monoclinic Sr₅Bi₂ (C2/c, monoclinic) | r²SCAN+rVV10 | volume: 42.6 Å³/atom